DFT results

HSE06 run on TbOCl (P4/nmm), electron transport finished: S at carrier concentration 1e+18 cm⁻³ and T = 600 K = -500 uV/K, S at carrier concentration 1e+19 cm⁻³ and T = 600 K = -304 uV/K, S at carrier concentration 1e+20 cm⁻³ and T = 600 K = -139 uV/K, S at carrier concentration 1e+21 cm⁻³ and T = 600 K = -110 uV/K
r2SCAN+SOC run on Pb3Ti2O7 (I4/mmm), holes finished: S at carrier concentration 1e+18 cm⁻³ and T = 600 K = 609 uV/K, S at carrier concentration 1e+19 cm⁻³ and T = 600 K = 411 uV/K, S at carrier concentration 1e+20 cm⁻³ and T = 600 K = 216 uV/K, S at carrier concentration 1e+21 cm⁻³ and T = 600 K = 70 uV/K
HSE06+SOC run on Bi2OF4 (C2/c), p-type transport finished: S at carrier concentration 1e+18 cm⁻³ and T = 600 K = 774 uV/K, S at carrier concentration 1e+19 cm⁻³ and T = 600 K = 576 uV/K, S at carrier concentration 1e+20 cm⁻³ and T = 600 K = 378 uV/K, S at carrier concentration 1e+21 cm⁻³ and T = 600 K = 182 uV/K
r2SCAN+SOC run on ordered SrSe0.8S0.2 (I4/mmm), electron transport finished: S at carrier concentration 1e+18 cm⁻³ and T = 600 K = -580 uV/K, S at carrier concentration 1e+19 cm⁻³ and T = 600 K = -383 uV/K, S at carrier concentration 1e+20 cm⁻³ and T = 600 K = -194 uV/K, S at carrier concentration 1e+21 cm⁻³ and T = 600 K = -60 uV/K
r2SCAN+SOC run on Mg3ZnO4 (Cm), electrons finished: S at carrier concentration 1e+18 cm⁻³ and T = 600 K = -443 uV/K, S at carrier concentration 1e+19 cm⁻³ and T = 600 K = -249 uV/K, S at carrier concentration 1e+20 cm⁻³ and T = 600 K = -91 uV/K
r2SCAN+SOC run on BaPb (Cmcm), electrons (remark: The undoped crystal's own electrons and holes change the coefficient by 10 μV/K or more up to 10²¹ per cm³ at 300 K, up to 10²¹ at 600 K and up to 10²¹ at 900 K, and the second set's often at heavier doping and lower temperature too. Those values hang on the overlap, and on giving electrons and holes the same relaxation time. r2SCAN can close a real gap. HSE06 gives these bands no gap) finished: S at carrier concentration 1e+18 cm⁻³ and T = 600 K = -15 uV/K, S at carrier concentration 1e+19 cm⁻³ and T = 600 K = -15 uV/K, S at carrier concentration 1e+20 cm⁻³ and T = 600 K = -16 uV/K, S at carrier concentration 1e+21 cm⁻³ and T = 600 K = -25 uV/K
HSE06+SOC run on Ca4Bi2Te (I-42d), holes finished: S at carrier concentration 1e+18 cm⁻³ and T = 600 K = 448 uV/K, S at carrier concentration 1e+19 cm⁻³ and T = 600 K = 262 uV/K, S at carrier concentration 1e+20 cm⁻³ and T = 600 K = 119 uV/K
r2SCAN+SOC run on BaBi2F8 (C2/m), p-type transport finished: S at carrier concentration 1e+18 cm⁻³ and T = 600 K = 702 uV/K, S at carrier concentration 1e+19 cm⁻³ and T = 600 K = 504 uV/K, S at carrier concentration 1e+20 cm⁻³ and T = 600 K = 307 uV/K, S at carrier concentration 1e+21 cm⁻³ and T = 600 K = 119 uV/K
HSE06+SOC run on cubic TiP2O7 (Pa-3), electron transport finished: S at carrier concentration 1e+18 cm⁻³ and T = 600 K = -720 uV/K, S at carrier concentration 1e+19 cm⁻³ and T = 600 K = -522 uV/K, S at carrier concentration 1e+20 cm⁻³ and T = 600 K = -325 uV/K, S at carrier concentration 1e+21 cm⁻³ and T = 600 K = -138 uV/K
HSE06+SOC run on ordered Sn0.5Ge0.5PO4 (C2/m), electron transport finished: S at carrier concentration 1e+18 cm⁻³ and T = 600 K = -669 uV/K, S at carrier concentration 1e+19 cm⁻³ and T = 600 K = -473 uV/K, S at carrier concentration 1e+20 cm⁻³ and T = 600 K = -292 uV/K, S at carrier concentration 1e+21 cm⁻³ and T = 600 K = -144 uV/K
r2SCAN+SOC run on elpasolite Cs2NaScF6, electron transport (remark: The electrons are so heavy that they may hop rather than move in bands, which the calculation assumes) finished: S at carrier concentration 1e+18 cm⁻³ and T = 600 K = -887 uV/K, S at carrier concentration 1e+19 cm⁻³ and T = 600 K = -688 uV/K, S at carrier concentration 1e+20 cm⁻³ and T = 600 K = -490 uV/K, S at carrier concentration 1e+21 cm⁻³ and T = 600 K = -290 uV/K
r2SCAN+SOC run on wurtzite ZnSe (P63mc), holes finished: S at carrier concentration 1e+18 cm⁻³ and T = 600 K = 596 uV/K, S at carrier concentration 1e+19 cm⁻³ and T = 600 K = 400 uV/K, S at carrier concentration 1e+20 cm⁻³ and T = 600 K = 215 uV/K, S at carrier concentration 1e+21 cm⁻³ and T = 600 K = 83 uV/K
HSE06+SOC run on ScAuSi (P-6m2), electron transport finished: S at carrier concentration 1e+18 cm⁻³ and T = 600 K = -3 uV/K, S at carrier concentration 1e+19 cm⁻³ and T = 600 K = -4 uV/K, S at carrier concentration 1e+20 cm⁻³ and T = 600 K = -8 uV/K, S at carrier concentration 1e+21 cm⁻³ and T = 600 K = -37 uV/K
HSE06+SOC run on ordered Mg0.25Hg0.5Cd0.25Se (I-42m), p-type transport finished: S at carrier concentration 1e+18 cm⁻³ and T = 600 K = 615 uV/K, S at carrier concentration 1e+19 cm⁻³ and T = 600 K = 418 uV/K, S at carrier concentration 1e+20 cm⁻³ and T = 600 K = 230 uV/K, S at carrier concentration 1e+21 cm⁻³ and T = 600 K = 93 uV/K
HSE06+SOC run on BaAl2Ti2O8 (P-3), p-type transport finished: S at carrier concentration 1e+18 cm⁻³ and T = 600 K = 849 uV/K, S at carrier concentration 1e+19 cm⁻³ and T = 600 K = 650 uV/K, S at carrier concentration 1e+20 cm⁻³ and T = 600 K = 452 uV/K, S at carrier concentration 1e+21 cm⁻³ and T = 600 K = 255 uV/K
HSE06+SOC run on Bi3O2S3 (I4/mmm), electrons finished: S at carrier concentration 1e+18 cm⁻³ and T = 600 K = -272 uV/K, S at carrier concentration 1e+19 cm⁻³ and T = 600 K = -280 uV/K, S at carrier concentration 1e+20 cm⁻³ and T = 600 K = -110 uV/K
HSE06+SOC run on Na2Pt(OH)6 (P-3), p-type transport (remark: The holes are so heavy that they may hop rather than move in bands, which the calculation assumes) finished: S at carrier concentration 1e+18 cm⁻³ and T = 600 K = 826 uV/K, S at carrier concentration 1e+19 cm⁻³ and T = 600 K = 628 uV/K, S at carrier concentration 1e+20 cm⁻³ and T = 600 K = 429 uV/K, S at carrier concentration 1e+21 cm⁻³ and T = 600 K = 228 uV/K
r2SCAN+SOC run on NaCa4(BO3)3 (Ama2), p-type transport (remark: The holes are so heavy that they may hop rather than move in bands, which the calculation assumes) finished: S at carrier concentration 1e+18 cm⁻³ and T = 600 K = 768 uV/K, S at carrier concentration 1e+19 cm⁻³ and T = 600 K = 569 uV/K, S at carrier concentration 1e+20 cm⁻³ and T = 600 K = 370 uV/K, S at carrier concentration 1e+21 cm⁻³ and T = 600 K = 166 uV/K
r2SCAN+SOC run on TlLuS2 (R-3m), p-type transport finished: S at carrier concentration 1e+18 cm⁻³ and T = 600 K = 476 uV/K, S at carrier concentration 1e+19 cm⁻³ and T = 600 K = 282 uV/K, S at carrier concentration 1e+20 cm⁻³ and T = 600 K = 115 uV/K
r2SCAN+SOC run on Er2MgGe2 (P4/mbm), electrons (remark: The undoped crystal's own electrons and holes change the coefficient by 10 μV/K or more up to 10²¹ per cm³ at 300 K, up to 10²¹ at 600 K and up to 10²¹ at 900 K, and the second set's often at heavier doping and lower temperature too. Those values, of which some even have their sign reversed, hang on the overlap, and on giving electrons and holes the same relaxation time. r2SCAN can close a real gap. In the DFT code and without spin-orbit coupling, HSE06 gives these bands no gap) finished: S at carrier concentration 1e+18 cm⁻³ and T = 600 K = 4 uV/K, S at carrier concentration 1e+19 cm⁻³ and T = 600 K = 4 uV/K, S at carrier concentration 1e+20 cm⁻³ and T = 600 K = 4 uV/K, S at carrier concentration 1e+21 cm⁻³ and T = 600 K = 5 uV/K
r2SCAN+SOC run on MgTiN2 (R-3m), p-type transport (remark: The undoped crystal's own electrons and holes change the coefficient by 10 μV/K or more up to 10¹⁸ per cm³ at 600 K and up to 10¹⁹ at 900 K, and the second set's often at heavier doping and lower temperature too. Those values hang on the gap, and on giving electrons and holes the same relaxation time. r2SCAN usually makes a gap too narrow. HSE06 gives these bands a gap of 1.27 eV) finished: S at carrier concentration 1e+18 cm⁻³ and T = 600 K = 540 uV/K, S at carrier concentration 1e+19 cm⁻³ and T = 600 K = 400 uV/K, S at carrier concentration 1e+20 cm⁻³ and T = 600 K = 216 uV/K, S at carrier concentration 1e+21 cm⁻³ and T = 600 K = 104 uV/K
r2SCAN+SOC run on MgCdSe2 (P-4m2), electrons finished: S at carrier concentration 1e+18 cm⁻³ and T = 600 K = -360 uV/K, S at carrier concentration 1e+19 cm⁻³ and T = 600 K = -175 uV/K, S at carrier concentration 1e+20 cm⁻³ and T = 600 K = -55 uV/K
HSE06+SOC run on LiYCu2P2 (P-3m1), p-type transport finished: S at carrier concentration 1e+18 cm⁻³ and T = 600 K = -20 uV/K, S at carrier concentration 1e+19 cm⁻³ and T = 600 K = -20 uV/K, S at carrier concentration 1e+20 cm⁻³ and T = 600 K = -10 uV/K, S at carrier concentration 1e+21 cm⁻³ and T = 600 K = 49 uV/K
r2SCAN+SOC run on Li3AsO4 (Pmn21), holes finished: S at carrier concentration 1e+18 cm⁻³ and T = 600 K = 834 uV/K, S at carrier concentration 1e+19 cm⁻³ and T = 600 K = 636 uV/K, S at carrier concentration 1e+20 cm⁻³ and T = 600 K = 439 uV/K, S at carrier concentration 1e+21 cm⁻³ and T = 600 K = 249 uV/K
HSE06+SOC run on orthorhombic GeS2, p-type transport (remark: The holes are so heavy that they may hop rather than move in bands, which the calculation assumes) finished: S at carrier concentration 1e+18 cm⁻³ and T = 600 K = 822 uV/K, S at carrier concentration 1e+19 cm⁻³ and T = 600 K = 624 uV/K, S at carrier concentration 1e+20 cm⁻³ and T = 600 K = 426 uV/K, S at carrier concentration 1e+21 cm⁻³ and T = 600 K = 227 uV/K
HSE06+SOC run on Bi4SnTe7 (P-3m1), electron transport finished: S at carrier concentration 1e+20 cm⁻³ and T = 600 K = -91 uV/K
r2SCAN+SOC run on Cs3(NH3)4F3 (I-43d), electron transport finished: S at carrier concentration 1e+18 cm⁻³ and T = 600 K = -478 uV/K, S at carrier concentration 1e+19 cm⁻³ and T = 600 K = -283 uV/K, S at carrier concentration 1e+20 cm⁻³ and T = 600 K = -112 uV/K
r2SCAN+SOC run on Ba2Mg2As3 (C2/m), p-type transport (remark: The undoped crystal's own electrons and holes change the coefficient by 10 μV/K or more up to 10¹⁸ per cm³ at 600 K and up to 10¹⁹ at 900 K, and the second set's often at heavier doping and lower temperature too. Those values hang on the gap, and on giving electrons and holes the same relaxation time. r2SCAN usually makes a gap too narrow) finished: S at carrier concentration 1e+18 cm⁻³ and T = 600 K = 417 uV/K, S at carrier concentration 1e+19 cm⁻³ and T = 600 K = 389 uV/K, S at carrier concentration 1e+20 cm⁻³ and T = 600 K = 196 uV/K
r2SCAN+SOC run on V2O3(SeO4)2 (C2/c), p-type transport finished: S at carrier concentration 1e+18 cm⁻³ and T = 600 K = 779 uV/K, S at carrier concentration 1e+19 cm⁻³ and T = 600 K = 581 uV/K, S at carrier concentration 1e+20 cm⁻³ and T = 600 K = 382 uV/K, S at carrier concentration 1e+21 cm⁻³ and T = 600 K = 185 uV/K
HSE06+SOC run on LiY(BH4)4 (P-42m), electron transport finished: S at carrier concentration 1e+18 cm⁻³ and T = 600 K = -737 uV/K, S at carrier concentration 1e+19 cm⁻³ and T = 600 K = -539 uV/K, S at carrier concentration 1e+20 cm⁻³ and T = 600 K = -341 uV/K, S at carrier concentration 1e+21 cm⁻³ and T = 600 K = -147 uV/K
HSE06+SOC run on C4H14CdCl4N2 (P21/c), electron transport finished: S at carrier concentration 1e+18 cm⁻³ and T = 600 K = -571 uV/K, S at carrier concentration 1e+19 cm⁻³ and T = 600 K = -373 uV/K, S at carrier concentration 1e+20 cm⁻³ and T = 600 K = -185 uV/K, S at carrier concentration 1e+21 cm⁻³ and T = 600 K = -39 uV/K
r2SCAN+SOC run on Ba4ZrO6 (R-3c), p-type transport finished: S at carrier concentration 1e+18 cm⁻³ and T = 600 K = 688 uV/K, S at carrier concentration 1e+19 cm⁻³ and T = 600 K = 490 uV/K, S at carrier concentration 1e+20 cm⁻³ and T = 600 K = 298 uV/K, S at carrier concentration 1e+21 cm⁻³ and T = 600 K = 135 uV/K